First-principles data

| Crystal | Space group | Method | Remark | Result |
|---|---|---|---|---|
| CsCl-type AgCd | - | LDA | - | unit cell volume 34.61 Å³; number of atoms in the cell 2 |
| Ca2(CN2)F2 | P21/m | HSE06 | - | unit cell volume 201.6 Å³; number of atoms in the cell 14; volume per atom 14.40 Å³ |
| SrPd2As2 | P4/nmm, No. 129 | PBEsol | - | unit cell volume (Z = 2) 194.5 Å³ |
| Hf3V | P63/mmc | PBEsol | - | unit cell volume 157.2 Å³; number of atoms in the cell 8; volume per atom 19.65 Å³ |
| ScInAl2O6 | R3, No. 146 | MACE-MPA-0 (machine-learned potential) | - | unit cell volume (hexagonal axes, Z = 3) 309.0 Å³ |
| NiPdPtAl | Pmmm, No. 47 | r2SCAN | - | unit cell volume 53.80 Å³; number of atoms in the cell 4 |
| InZr6Al | P4/mmm, No. 123 | HSE06 | - | unit cell volume 172.1 Å³; number of atoms in the cell 8 |
| Na3LiCl4 | Imm2 | HSE06 | - | unit cell volume (16 atoms) 409.0 Å³; volume per atom 25.56 Å³ |
| YZn2O6 | P-31m | PBEsol | - | unit cell volume 106.1 Å³; number of formula units Z 1 |
| SiI4 | I-43m, No. 217 | rev-vdW-DF2 | doubtful: two programs disagree under rev-vdW-DF2 | unit cell volume (Z = 2) 479.8 Å³ |
| Ag4SnBi | F-43m, No. 216 | r2SCAN+SOC | - | unit cell volume (Z = 4) 509.3 Å³ |
| FeSbAs | Pmn2_1, No. 31 | r2SCAN | - | unit cell volume 110.8 Å³; number of atoms in the cell 6; volume per atom 18.47 Å³ |
| Hg2CdSeS2 | Imm2 | r2SCAN+rVV10 | - | unit cell volume 317.8 Å³; number of formula units Z 2 |
| FeNpO4 | P2/c | r2SCAN | - | unit cell volume (Z = 2) 139.7 Å³ |
| In2TeS4 | C2/m, No. 12 | HSE06+D3 | - | unit cell volume (14 atoms) 384.2 Å³; volume per atom 27.44 Å³ |
| antifluorite K2PtCl6 | Fm-3m, No. 225 | AM05 | - | unit cell volume 954.5 Å³; number of atoms in the cell 36; volume per atom 26.51 Å³ |
| LaAlGe | I4_1md, No. 109 | revPBE+D3(BJ) | - | unit cell volume 270.2 Å³; number of atoms in the cell 12 |
| Te4Sb3AsSe2 | Cm | rVV10 | - | unit cell volume (20 atoms) 622.8 Å³ |
| RbTlLiMnH6 | P3m1 | PBEsol | - | unit cell volume (Z = 1) 131.1 Å³; volume per atom 13.11 Å³ |
| Sn3GeO8 | P2/m, No. 10 | SevenNet-l3i5 (machine-learned potential) | - | unit cell volume 142.6 Å³; number of formula units Z 1 |
| Rh2ZnAl | Fm-3m | HSE06 | - | unit cell volume 211.0 Å³; number of formula units Z 4; volume per atom 13.19 Å³ |
| MgZnSe2 | Pmc2_1, No. 26 | r2SCAN+rVV10 | - | unit cell volume (16 atoms) 386.9 Å³ |
| TiNbN2 | P-6m2, No. 187 | PBEsol | - | unit cell volume 40.38 Å³; number of formula units Z 1 |
| LaMnAu2 | P4/mmm | PET-OMat-S (machine-learned potential) | - | unit cell volume (4 atoms) 85.71 Å³ |